Calculated properties

Crystal; Space group; Case; Method; Median free path of the heat carriers [nm]; Median group velocity vg of the heat carriers [km s⁻¹]; τ_median of heat-conducting phonons [ps]
CaGaB3O7; Cmme; at 600 K; DFT-r2SCAN; 3.2; 4.3; 1.1
stannite Cu2GeHgS4; -; at 300 K; DFT-r2SCAN; 55; 1.8; 22
MnRh2Se4; Fd-3m, No. 227; at 600 K; DFT-r2SCAN; 61; 2.2; 23
Na3La9O3(BO3)8; P-62m; at 300 K; DFT-r2SCAN; 27; 2.8; 6.4
AgInMn2Te4; I-42m, No. 121; at 300 K; r2SCAN+rVV10; 80; 1.5; 50
HfO7Si2V; C2, No. 5; at 600 K; r2SCAN+U; 26; 3.4; 6.2
Ca3P4Zn2; C2/m, No. 12; at 300 K; DFT-r2SCAN; 25; 3.0; 7.5
ordered Ga1.5Al0.5O3; R-3, No. 148; at 300 K; DFT-r2SCAN; 84; 4.4; 15
yttrium scandate; Ibca, No. 73; at 300 K; DFT-r2SCAN; 57; 3.7; 13
8H-BaMnO3; P63/mmc; at 300 K; r2SCAN+U; 17; 2.7; 7.2
AgInS4Sn; Imma, No. 74; at 600 K; DFT-r2SCAN; 23; 2.1; 7.8
GePtS; Pca21, No. 29; at 300 K; DFT-r2SCAN; 140; 2.6; 51
AlAs3Ca3; Pnma, No. 62; at 600 K; DFT-r2SCAN; 7.6; 2.4; 3.1
CaV2O6; C2/m; at 300 K; DFT-r2SCAN; 6.2; 3.3; 2.0
SrRh2(P2O7)2; P-1; at 600 K; DFT-r2SCAN; 6.2; 2.9; 2.0
AlNOSr; Pca21, No. 29; at 300 K; DFT-r2SCAN; 9.5; 2.9; 3.9
NaBa3TaS6; R-3c; at 300 K; r2SCAN+rVV10; 35; 2.2; 15
Ba4Mn3O12Y; R-3m, No. 166; at 300 K; r2SCAN+U; 7.4; 2.2; 3.9
InSbSe; Cm; at 300 K; r2SCAN+rVV10; 37; 1.4; 26
C; Fd-3m; at 600 K; DFT-r2SCAN; 120; 9.6; 11
Se3SnSr; Pnma, No. 62; at 300 K; r2SCAN+rVV10; 11; 1.9; 5.9
ordered Mg0.5Zn0.5GeO3; C2/c, No. 15; at 600 K; DFT-r2SCAN; 18; 3.4; 3.9
Fe3Ge2V2; R3m, No. 160; at 600 K; DFT-r2SCAN; 20; 3.5; 5.2
GaMgN; P4/nmm, No. 129; at 300 K; DFT-r2SCAN; 16; 3.2; 4.7